Calculated properties

With GGA-PBEsol, we obtain for BeZnSeTe [P3m1] (remark: without LO-TO splitting) a highest-frequency Γ mode without LO–TO splitting of 510 cm^-1.
With r²SCAN, we obtain for TaNb₂ [I4/mmm, No. 139] a C13 of 145.6 GPa, a C33 of 268.9 GPa, a C44 of 33.63 GPa, an intraband plasma frequency ω_p (isotropic average) of 8.212 eV, an ab-plane unscreened plasma frequency of 8.497 eV and an unscreened plasma frequency along c of 7.611 eV.